| crystal | space group | theory | result |
|---|---|---|---|
| orthorhombic MgNiO2 (magnesium nickel oxide) | Pmmm | rigid-ion Morse (force field) | conventional cell volume 37.42 Å³; number of formula units Z 1 |
| tetragonal LiNiO2 (lithium nickel oxide) | P4/mmm | DFT-PBE | conventional cell volume 32.18 Å³; number of atoms in the cell 4 |